{"formula": "Fr2TlF3", "sg": "Cmcm", "xc": "r2SCAN shifted to the HSE06 gap", "direct absorption onset at α = 1 μm⁻¹ [eV]": 3.65, "calculated blueshift of the absorption onset from the bandgap [eV]": 0.08, "direct absorption onset at α = 10 μm⁻¹ [eV]": 4.52, "optical absorption coefficient for vertical transitions at a wavelength of 589 nm [per μm]": 0.00, "theoretical maximum power conversion efficiency of a 0.5 μm thick solar cell from direct absorption [%]": 0.7}
{"formula": "Zr2Pd2InSb", "sg": "I-42d", "case": "at 600 K", "xc": "DFT-r2SCAN", "lattice thermal conductivity along the a axis within a single 100 nm grain [W/m·K]": 3.9, "phonon thermal conductivity in the b direction inside one 100 nm grain [W/m·K]": 3.9, "c-axis lattice thermal conductivity of a single 100 nm grain [W/m·K]": 3.7}
{"formula": "MoMnCo21B6", "sg": "F-43m", "xc": "DFT-r2SCAN", "Mo 4d PDOS at EF (states/eV/Mo atom)": 0.43, "Mn 3d PDOS at EF (states/eV/Mn atom)": 0.33, "Co 3d PDOS at EF (states/eV/Co atom)": 0.80, "B 2p PDOS at EF (states/eV/B atom)": 0.14}
{"formula": "MnFeO4", "sg": "P2/c", "xc": "r2SCAN+U", "plasma energy ħω_p [eV]": 1.31, "rms band velocity at the Fermi level [×10⁵ m/s]": 1.70, "resistivity–mean free path product (ρλ) [×10⁻¹⁶ Ω m²]": 53.2, "lowest free-carrier plasma energy [eV]": 0.92, "max. plasma freq. [eV]": 1.73, "ρλ product along the best axis [×10⁻¹⁶ Ω m²]": 33.0}
{"formula": "YCoC2", "sg": "Cc", "xc": "DFT-r2SCAN", "modulus of elasticity in shear [GPa]": 96.2, "Young modulus [GPa]": 245, "Poisson ratio": 0.28, "crystal density [g/cc]": 5.96, "B [GPa]": 181, "universal elastic anisotropy index": 0.31}
{"formula": "YMgInTe3 (010)", "sg": "Cmcm", "case": "In-terminated, with 2 Te beneath, from the bulk band edges", "xc": "DFT-HSE06", "surface ionisation energy [eV]": 4.66}
{"formula": "Nb2O2(SO4)3", "sg": "Pna21", "case": "Nb-site Ti (Ti_Nb), site 4a at 0.12 0.62 0.05", "xc": "DFT-HSE06", "remark": "further charges may be stable", "(2+/+) charge transition level above the VBM [eV]": 1.27, "(2+/+) charge transition level below the CBM [eV]": 3.47, "(+/-) charge transition level above the VBM [eV]": 1.43, "(+/-) charge transition level below the CBM [eV]": 3.31}
{"formula": "YZrNi4", "sg": "F-43m", "xc": "DFT-r2SCAN", "optical absorption per unit volume of a small spherical particle in water between 400 and 700 nm [μm²/μm³]": 14, "optical absorption per unit volume of a small spherical particle in water between 700 and 1350 nm [μm²/μm³]": 3.1}
{"formula": "Pt3Ni2Au", "sg": "P4/mmm", "case": "at 7.5 GPa", "xc": "DFT-r2SCAN", "remark": "doubtful", "lowest zone-centre optic mode frequency (negative when imaginary) [cm⁻¹]": 60.71}
{"formula": "Ba2ScBiO6", "sg": "R-3", "case": "+2% biaxial strain in the (0001) plane, other dimensions held", "xc": "DFT-r2SCAN", "lowest zone-centre optic mode frequency (negative when imaginary) [cm⁻¹]": 43.17}
{"formula": "C2H9AgN2O2", "sg": "P21/c", "xc": "r2SCAN+rVV10", "per-atom electron population of the occupied Ag(4d) states": 9.8, "barycentre of the filled part of the Ag 4d band referenced to the valence band edge Ev [eV]": -2.90, "per-atom electron population of the occupied C(2p) states": 2.5, "barycentre of the filled part of the C 2p band referenced to the valence band edge Ev [eV]": -5.80, "per-atom electron population of the occupied O(2p) states": 4.7, "barycentre of the filled part of the O 2p band referenced to the valence band edge Ev [eV]": -3.65}
{"formula": "Ag4InGa3", "sg": "Imm2", "xc": "DFT-r2SCAN", "unscreened free-electron (Drude) plasma energy [eV]": 6.85, "lowest bare plasma energy over all polarisations [eV]": 5.69, "first (lowest) plasmon energy [eV]": 10.43, "localised surface plasmon Q factor (−ε1/ε2) for 633 nm light": 1.0, "solar absorptance of an opaque sample [%]": 20, "luminous transmittance of a 10 nm thick film [%]": 18}